First-principles data

Sn2Se3 in R-3m by r2SCAN meta-GGA → ωp,mid/ωp,max (principal values) 1, solar absorption efficiency of a flat surface 56 %, plasmonic figure of merit −ε′/ε″ at 1550 nm 0.48, reflectance at 1550 nm 68 %, polarization-dependent reflectance difference (1550 nm) 13 points
Hf3In in Pm-3m by r2SCAN meta-GGA → real permittivity ε′ at 633 nm -10, dielectric loss factor ε″ at 633 nm wavelength 23
CFeK2O7P in P21/m by r2SCAN+U → shortest C–O bond length 1.24 Å, shortest P–O bond length 1.54 Å, shortest Fe–O bond length 1.96 Å, shortest K–O bond length 2.52 Å
K2MgSiTe4 in I-42m by r2SCAN meta-GGA → formation energy per atom -0.9 eV atom⁻¹
C8H8Br2 in P21/c by r2SCAN+rVV10 → effective mass mn* for electrons 17° away from [10−1] 0.44 mₑ, electron m* (∥ b) 0.89 mₑ, effective mass mn* for electrons 6° away from [101] 13 mₑ
BaCa2Cl8Sr in P2/m by r2SCAN+rVV10 shifted to the HSE06 gap → optical absorption edge at 1 μm⁻¹ (direct transitions only) 6.86 eV, theoretical onset–gap separation (E_onset − E_gap) 0.19 eV, optical absorption edge at 10 μm⁻¹ (direct transitions only) 7.44 eV, direct-transition absorption coefficient α(589 nm) 0.00 per μm, theoretical maximum power conversion efficiency of a 0.5 μm thick solar cell from direct absorption 0.0 %
MnGa(101) [P4/mmm] covered by Os(0001) [P63/mmc] by r2SCAN+rVV10 → W_sep 4.64 J/m², shortest film–substrate distance 2.66 Å, work function difference (Os minus MnGa) 0.861 eV
Ag3Al8Ca3 in Immm by r2SCAN meta-GGA → real permittivity ε′ at 633 nm -3.5, dielectric loss factor ε″ at 633 nm wavelength 26